{"formula": "YAg2SbSe4", "sg": "P2/m, no. 10", "xc": "r²SCAN", "ΔE_hull [meV atom⁻¹]": 39, "energy of cohesion [eV atom⁻¹]": 3.61, "density [g/cm3]": 6.42, "formation enthalpy with spin-orbit coupling [eV atom⁻¹]": -0.793}
{"formula": "cubic spinel Zn2GeO4", "sg": "Fd-3m, no. 227", "xc": "HSE", "calculated smallest direct gap [eV]": 3.47, "experiment": "Zn2GeO4 (R-3): band gap = 4.68 eV"}
{"formula": "Tl2Ag2F7", "sg": "Cmmm, no. 65", "xc": "r²SCAN", "CIELAB lightness L*": 37, "a* (CIELAB colour)": 5, "b*": 17, "C* value in CIELAB color space": 18}
{"formula": "YIr6B5", "sg": "C2/m, no. 12", "xc": "r²SCAN", "atomic volume [Å^3/atom]": 12.8}
{"formula": "Ag7S2BrCl2", "sg": "Imm2", "xc": "HSE", "calculated smallest direct gap [eV]": 2.35, "calculated E_gap with SO coupling [eV]": 1.56}
{"formula": "WMoNiRu", "sg": "Pmmm", "xc": "r²SCAN", "real part of the dielectric constant at a wavelength of 633 nm": -1.6, "imaginary part of the relative permittivity at 633 nm": 36}
{"formula": "SiSe2", "sg": "I-42d, no. 122", "case": "interstitial Se (Se_i)", "xc": "HSE", "remark": "further charges may be stable", "E(2+/0) - E_VBM [eV]": 0.35, "E_CBM - E(2+/0) [eV]": 2.93, "E(0/2−) - E_VBM [eV]": 3.04, "E_CBM - E(0/2−) [eV]": 0.23}
{"formula": "Na2Al(OH)4Cl", "sg": "P4/nmm, no. 129", "xc": "r²SCAN", "number of electrons in occupied 3p states per Al atom": 0.7, "VBM-referenced center of mass of the occupied Al 3p partial DOS [eV]": -2.99, "number of electrons in occupied 2p states per O atom": 5.1, "VBM-referenced center of mass of the occupied O 2p partial DOS [eV]": -2.12, "number of electrons in occupied 1s states per H atom": 0.3, "VBM-referenced center of mass of the occupied H 1s partial DOS [eV]": -4.89}
{"formula": "YNiSi2(100) slab", "sg": "Cmcm, no. 63", "case": "terminated by YNiSi2 over YNiSi2", "xc": "r²SCAN", "azimuthally averaged tensile surface stress [N/m]": 1.8}
{"formula": "CrSbO4", "sg": "I-4m2, no. 119", "xc": "r2SCAN + SOC", "local orbital moment on Cr for spin quantisation along the c axis [Bohr magnetons]": -0.027, "Cr orbital moment for magnetization along the a axis [Bohr magnetons]": -0.027}
{"formula": "LaIr3B2(0001) slab", "sg": "P6/mmm, no. 191", "case": "terminated by a half-occupied layer of Ir over LaB2", "xc": "r²SCAN", "vacuum work function [eV]": 4.25}
{"formula": "Sr2PdCu", "sg": "R3m, no. 160", "case": "-3% equibiaxial strain in (11-20)", "xc": "HSE", "atomic volume [Å^3/atom]": 31.6}
{"formula": "Tl3ZnMn2F9", "sg": "P-3m1, no. 164", "xc": "r2SCAN+U", "ΔE_hull [meV atom⁻¹]": 0.0, "density [g/cm3]": 7.16, "formation enthalpy with spin-orbit coupling [eV atom⁻¹]": -2.469}
{"formula": "V5Ir", "sg": "Cmmm, no. 65", "case": "at 8 GPa", "xc": "DFT-LDA", "R at 589 nm [%]": 62.36, "real refractive index (589 nm)": 3.496, "extinction coefficient at 589 nm": 4.115, "real refractive index (193 nm)": 1.075, "extinction coefficient at 193 nm": 2.607}
{"formula": "TiIrAuCu", "sg": "Pmmm, no. 47", "xc": "GGA-PBEsol", "bulk modulus [GPa]": 217}
{"formula": "Ba2ZnAl", "sg": "Imm2, no. 44", "case": "-2.25% equibiaxial strain in (100)", "xc": "r2SCAN+SOC", "remark": "doubtful: the k-mesh, or the interpolation on it, may be too coarse", "DOS near E_F (about ±0.2 eV) [states/eV per atom]": 0.790, "mean carrier speed at the Fermi energy [10⁵ m/s]": 3.753}
{"formula": "Li2CoGaF8", "sg": "Cmmm, no. 65", "xc": "r2SCAN+U", "magnitude of the Co quadrupole coupling constant [MHz]": 135, "highest NQR transition frequency for Co [MHz]": 28.8, "gallium electric field gradient (V_zz) [×10²¹ V/m²]": -7.37, "Ga-site field-gradient asymmetry parameter": 0.65, "magnitude of the Ga quadrupole coupling constant [MHz]": 30.5, "highest NQR transition frequency for Ga [MHz]": 16.3}
{"formula": "CsPbScCl6", "sg": "P312, no. 149", "xc": "r2SCAN shifted to the HSE06 gap + SOC", "energy at which direct absorption first reaches 1 per micrometre [eV]": 4.79, "calculated onset–gap separation (E_onset − E_gap) [eV]": 0.00, "energy at which direct absorption first reaches 10 per micrometre [eV]": 4.79, "absorption coefficient at 589 nm from direct transitions [per μm]": 0.00, "ideal solar cell efficiency for a 0.5 μm thick absorber with direct absorption only [%]": 0.0}
{"formula": "ordered ZnTe0.5S0.5", "sg": "P-4m2, no. 115", "xc": "r²SCAN", "remark": "signs depend on the cell's orientation", "electro-optic tensor element r51 [pm/V]": -2.28, "electro-optic tensor element r13 [pm/V]": -2.20}
{"formula": "NaCr2MoF8", "sg": "C2/m", "xc": "r2SCAN+U", "effective mass of holes in a direction inclined at 17° to [10−1] [m_e]": 17, "hole effective mass along [010] [m_e]": 39}
{"formula": "Hf3GeO8", "sg": "I-42m", "case": "Hf vacancy, site 2a at 0 0 0", "xc": "r2SCAN with HSE06 band edges", "remark": "further charges may be stable", "unpaired-spin count for q = +2": 0.00, "unpaired-spin count for q = -3": 1, "unpaired-spin count for q = -4": 0.00}
{"formula": "BeO2", "sg": "Pa-3", "xc": "HSE", "atomic volume [Å^3/atom]": 6.5}
{"formula": "K2LiSrBr5", "sg": "Cmc2_1, no. 36", "xc": "r2SCAN+rVV10", "electron density-of-states effective mass [m_e]": 0.39, "electron effective density of states (Nc) at 300 K [cm^-3]": 6.2e+18, "ΔE to next CB [eV]": 0.05, "hole mass [m_e]": 3.6, "density of states effective mass of holes [m_e]": 3.8, "VB effective density of states at 300 K [cm^-3]": 1.8e+20}
{"formula": "Y3Cu2Ga", "sg": "P2_1/m, no. 11", "case": "spin polarization neglected", "xc": "r²SCAN", "ΔE_f [eV atom⁻¹]": -0.38}
{"formula": "ordered Ba0.75Ca0.25Al2", "sg": "R3m, no. 160", "xc": "r²SCAN", "real part of the dielectric constant at a wavelength of 633 nm": -8.6, "imaginary part of the relative permittivity at 633 nm": 19}
{"formula": "FeCrO3", "sg": "R-3", "case": "(01-12) surface, ending in 2 O over Fe", "xc": "r2SCAN+U", "height of occupied surface states above the valence-band maximum (VBM) [eV]": 0.24, "azimuthally averaged tensile surface stress [N/m]": 0.5}
{"formula": "RbLiRhCl6", "sg": "C2, no. 5", "xc": "r2SCAN+rVV10", "asymptotic Curie temperature [K]": -59}
{"formula": "Rb3AcBi2O6", "sg": "P-3m1", "xc": "r²SCAN", "electronic band gap at the r2SCAN level without SOC [eV]": 3.34}
{"formula": "V4GeC2Sb", "sg": "P-6m2, no. 187", "xc": "r²SCAN", "g(E_F) [per eV per atom]": 0.46}
{"formula": "zinc-blende GaP", "sg": "F-43m", "case": "N on P's site next to Zn on Ga's site", "xc": "HSE", "net spin moment at charge -1 [Bohr magnetons]": 0}
{"formula": "TiVC2", "sg": "R-3m, no. 166", "xc": "r²SCAN", "Drude plasma energy ħΩ_p [eV]": 4.84, "√⟨v_F²⟩ [×10⁵ m/s]": 4.65, "λ × ρ_0 [×10⁻¹⁶ Ω m²]": 10.4, "lowest free-carrier plasma energy [eV]": 4.78, "Drude plasma energy (maximum over directions) [eV]": 4.95, "ρ_0λ along the best axis [×10⁻¹⁶ Ω m²]": 9.77}
{"formula": "Y2P", "sg": "Pnma", "xc": "r²SCAN", "g(E_F) [per eV per atom]": 0.57}